{"compound": "Fe2Pt3", "space_group": "I4/mmm", "method": "PBEsol+SOC", "remark": "another spin order may be lower", "net moment [μB/formula unit]": 6.78}
{"compound": "LiCo4PBi2", "space_group": "P4/mmm", "method": "WC", "remark": "another spin order may be lower", "total spin moment per formula unit [μB]": 1.33}
{"compound": "Th5Pb3", "space_group": "P63/mcm", "method": "DFT (r2SCAN)", "total magnetic moment [μB/formula unit]": 0.00}
{"compound": "Ga2Si2O7", "space_group": "P21/c", "method": "hybrid DFT (HSE06)", "total magnetization per formula unit [Bohr magnetons]": 0.00}
{"compound": "CrFeRu2", "space_group": "P4/mmm", "method": "DFT (r2SCAN)", "total magnetic moment per formula unit [μB]": 0.73}
{"compound": "FeIn2Se4", "space_group": "I-42m", "method": "DFT (PBEsol)", "remark": "other calculations of this phase find no net moment", "total magnetic moment per formula unit [μB]": 4.00}
{"compound": "BeAlAsTe", "space_group": "P3m1", "method": "r2SCAN+rVV10", "magnetic moment [μB per formula unit]": 0.00}
{"compound": "CaIrCd2", "space_group": "Cmcm", "method": "DFT (r2SCAN)", "net magnetic moment [μB/formula unit]": 0.00}